DFT results

We ran HSE06 on MgZnSe2 [Pmn21] and found that its unit cell volume is 197.8 Å³ and its number of formula units Z is 2.
We ran PET-OMAD-S (machine-learned potential) on Sn2CSi [R3m] and found that its unit cell volume (hexagonal axes, 24 atoms) is 455.6 Å³ and its volume per atom is 18.98 Å³.
We ran OFR2 on BaTiP2 [R-3m, No. 166] and found that its volume of the conventional unit cell (hexagonal axes, Z = 3) is 266.4 Å³.
We ran HSE06+D3 on AlTiSe3 [Cmc21, No. 36] and found that its unit cell volume (Z = 4) is 447.6 Å³.
We ran optB86b-vdW on Pb2SnIF5 [Cm] and found that its cell volume V (18 atoms) is 354.6 Å³.
When YMo2SiC [Cmcm, No. 63] is calculated with r2SCAN, the unit cell volume is 322.2 Å³, the number of atoms in the cell is 20 and the volume per atom is 16.11 Å³.
We ran r2SCAN on SrMg3Ir [P4/nmm, No. 129] and found that its volume of the conventional unit cell (Z = 2) is 257.9 Å³ and its volume per atom is 25.79 Å³.
We ran PBEsol on La2Cl3Br3 [Pm, No. 6] and found that its cell volume is 223.1 Å³ and its number of formula units Z is 1.